tetragonal PdSr2 in I4/mcm, (100) face, d_slab = 7.4 Å by r2SCAN => specific surface energy 0.32 J/m2
trigonal GeSi7 in P3m1, (10-10) plane strained biaxially by -1% by LDA => mean atomic volume 19.7 Å^3/atom
rhombohedral ZnCdTe2 in R3m by HSE06+SOC => intrinsic S at 900 K -483 μV K⁻¹
orthorhombic AlMgYSe4 in Imma, Er substituting for Y (ErY), under the most favorable growth conditions for the defect by r2SCAN+rVV10 with HSE06 band edges => energy of defect formation with the Fermi level at the gap centre 0.01 eV